Simulation summary

AgZnInSe<sub>3</sub> (Cm) / r2SCAN+rVV10 / calculated bandgap 0.37 eV
SnGe<sub>3</sub> (Cmcm) / HSE06 / calculated bandgap 0.00 eV
SbIn<sub>3</sub>Te<sub>6</sub> (P2<sub>1</sub>/m) / PBEsol / calculated bandgap 0.31 eV
SrAm3V4O16 (P-4m2) / HSE06 / calculated bandgap 0.00 eV
Sc3Ir2In3 (P-62m) / r2SCAN / calculated bandgap 0.00 eV
GaB<sub>4</sub>N<sub>3</sub>P<sub>2</sub> (R3m) / HSE06 / calculated bandgap 1.26 eV
silicon(IV) selenide (Ibam) / N12 / calculated bandgap 2.05 eV; vs experimental value: SiSe2 (phase not stated): band gap 2.4 eV
La<sub>4</sub>MnSi<sub>3</sub>O<sub>13</sub> (P6<sub>3</sub>) / HSE06 / calculated bandgap 5.55 eV